CrS [P42/mmc] | DFT-r2SCAN | net magnetic moment 0.00 μB per formula unit
Mg2ZnCoF8 (magnesium zinc cobalt fluoride) [P-1] | TPSS (remark: another spin order may be lower) | total moment μ_tot 3.0 μB per formula unit
RbCr5S8 (rubidium chromium sulfide) [C2/m] | revTPSS (remark: other calculations of this phase find no net moment) | net magnetic moment 15.00 μB/formula unit
La-Th-Nb-Al compound La3ThNb8Al16 [I4/mmm] | DFT-r2SCAN | magnetic moment per formula unit 0.00 μB
CsTa68S8 (cesium tantalum sulfide) [P4/mmm] | DFT-PBEsol | net moment m per formula unit 0.00 Bohr magnetons
Fe3CoB2 (iron cobalt boride) [Fmm2] | DFT (LDA) | magnetic moment per formula unit 5.17 μB
Cr-Mn-In compound Cr4MnIn [P63mc] | DFT-PBE (remark: another spin order may be lower) | magnetic moment per formula unit 1.36 μB
Zr3B4S [R-3m] | DFT-r2SCAN | total moment μ_tot 0.00 μB per formula unit